First-principles data

orthorhombic AuCe₃S₆ (Cmc2₁) by DFT-r2SCAN -> E_hull 70 meV per atom, cohesive energy 5.11 eV/atom, crystal density 5.63 g/cm³, energy of formation including the spin-orbit interaction -1.808 eV/atom
cubic N₃TaTh (Pm3̄m) by DFT-r2SCAN -> E_hull 227 meV per atom, cohesive energy 7.14 eV/atom, crystal density 11.42 g/cm³, energy of formation including the spin-orbit interaction -1.479 eV/atom
trigonal Br₆CrCsHg (P312) by r2SCAN+U+rVV10 -> E_hull 76 meV per atom, crystal density 4.35 g/cm³, energy of formation including the spin-orbit interaction -1.034 eV/atom
cubic Au₃NaSe₄Ti (P4̄3m) by r2SCAN+rVV10 -> E_hull 130 meV per atom, cohesive energy 3.71 eV/atom, crystal density 7.10 g/cm³, energy of formation including the spin-orbit interaction -0.561 eV/atom
orthorhombic BaS₃Ti (Cmc2₁) by DFT-r2SCAN -> E_hull 0.0 meV per atom, cohesive energy 5.06 eV/atom, crystal density 3.99 g/cm³
Bi3BO6 (Pnma) by DFT-r2SCAN -> E_hull 85 meV per atom, cohesive energy 4.57 eV/atom, crystal density 8.21 g/cm³, energy of formation including the spin-orbit interaction -1.422 eV/atom
C10H15N9Zn (P-1) by r2SCAN+rVV10 -> E_hull 258 meV per atom, cohesive energy 4.47 eV/atom, crystal density 1.67 g/cm³
monoclinic ordered CaSe₀.₂₅S₀.₇₅ (P2/c) by DFT-r2SCAN -> E_hull 7 meV per atom, cohesive energy 4.89 eV/atom, crystal density 2.92 g/cm³
orthorhombic CaMnO₆SrTi (Pma2) by r2SCAN+U -> E_hull 30 meV per atom, crystal density 4.86 g/cm³
rhombohedral AsIMg₂ (R3̄m) by r2SCAN+rVV10 -> E_hull 68 meV per atom, cohesive energy 2.91 eV/atom, crystal density 4.21 g/cm³, energy of formation including the spin-orbit interaction -0.871 eV/atom
monoclinic C₃H₉Cl₂PPt (P2₁/c) by r2SCAN+rVV10 -> E_hull 0.0 meV per atom, cohesive energy 3.91 eV/atom, crystal density 3.01 g/cm³, energy of formation including the spin-orbit interaction -0.373 eV/atom
RbCeCu2F8 (I422) by r2SCAN+U -> E_hull 37 meV per atom, crystal density 4.58 g/cm³
monoclinic Ag₂BaCl₆K₂ (C2/m) by r2SCAN+rVV10 -> E_hull 107 meV per atom, cohesive energy 3.46 eV/atom, crystal density 3.15 g/cm³
triclinic HfK₂Ni₂Se₄ (P1̄) by DFT-r2SCAN -> E_hull 43 meV per atom, cohesive energy 4.14 eV/atom, crystal density 5.59 g/cm³, energy of formation including the spin-orbit interaction -1.088 eV/atom
Sr2Zn(OH)6 (P21/c) by DFT-r2SCAN -> E_hull 0.0 meV per atom, cohesive energy 4.16 eV/atom, crystal density 3.98 g/cm³
Bi4Cu3V2O14 (P-1) by DFT-r2SCAN -> E_hull 0.0 meV per atom, cohesive energy 4.63 eV/atom, crystal density 7.27 g/cm³, energy of formation including the spin-orbit interaction -1.512 eV/atom
trigonal Br₆H₈P₂Ti (P3̄m1) by r2SCAN+rVV10 -> E_hull 3 meV per atom, cohesive energy 2.88 eV/atom, crystal density 3.18 g/cm³
monoclinic CdGeI₄ (C2/m) by r2SCAN+rVV10 -> E_hull 5 meV per atom, cohesive energy 2.37 eV/atom, crystal density 5.37 g/cm³, energy of formation including the spin-orbit interaction -0.490 eV/atom
trigonal F₆NaOsTl (P312) by DFT-r2SCAN -> E_hull 47 meV per atom, cohesive energy 4.03 eV/atom, crystal density 5.36 g/cm³, energy of formation including the spin-orbit interaction -2.178 eV/atom
TlNpBr5 (C2/c) by r2SCAN+rVV10 -> E_hull 51 meV per atom, cohesive energy 3.50 eV/atom, crystal density 5.79 g/cm³, energy of formation including the spin-orbit interaction -1.375 eV/atom
cubic Ag₃HfLiTe₄ (P4̄3m) by r2SCAN+rVV10 -> E_hull 37 meV per atom, cohesive energy 3.62 eV/atom, crystal density 6.34 g/cm³, energy of formation including the spin-orbit interaction -0.521 eV/atom
monoclinic Cs₄Re₆S₁₃ (C2/c) by r2SCAN+rVV10 -> E_hull 0.0 meV per atom, cohesive energy 4.89 eV/atom, crystal density 6.00 g/cm³, energy of formation including the spin-orbit interaction -0.905 eV/atom
monoclinic InIr₂O₆ (P2₁/m) by DFT-r2SCAN -> E_hull 88 meV per atom, cohesive energy 4.80 eV/atom, crystal density 9.56 g/cm³, energy of formation including the spin-orbit interaction -1.084 eV/atom
Ag2MnCl4 (I-42m) by r2SCAN+U+rVV10 -> E_hull 96 meV per atom, crystal density 3.83 g/cm³